Calculated properties

HSE06 run on CdHg₅S₂Se₄ (P1) finished: cell volume (Z = 1) = 337.1 Å³
r²SCAN+rVV10 run on BaYbMnSe₃ (Cmcm) finished: cell volume (Z = 4) = 642.0 Å³
vdW-DF3-opt2 run on LaGa (Pm-3m) finished: cell volume = 52.31 Å³, number of atoms in the cell = 2
LAK run on IrPd2Zn (I4/mmm) finished: cell volume = 122.2 Å³, number of atoms in the cell = 8
r2SCAN run on SrYPd6 (P4/mmm) finished: cell volume = 286.1 Å³, number of formula units Z = 2
PBEsol run on CaCo2O4 (Fd-3m) finished: cell volume (Z = 8) = 589.7 Å³
PBEsol run on Sc2C (P-3m1) finished: cell volume (3 atoms) = 52.77 Å³
PBE+D3(BJ) run on In₅GaAsBi₅ (Pmm2) finished: cell volume = 335.1 Å³, number of formula units Z = 1
PET-OMat-S (machine-learned potential) run on Au₈O₃S (P4̄2m) finished: cell volume (Z = 1) = 234.8 Å³
r2SCAN run on BaSrLa₂Au₄Sn₄ (C2/m) finished: cell volume (24 atoms) = 680.7 Å³, volume per atom = 28.36 Å³
PBEsol run on ZrGeO₄ (I4₁/amd) finished: cell volume (Z = 4) = 281.7 Å³
PBEsol run on SbTiO₃ (R3m) finished: cell volume (hexagonal axes) = 193.4 Å³, number of formula units Z = 3, volume per atom = 12.89 Å³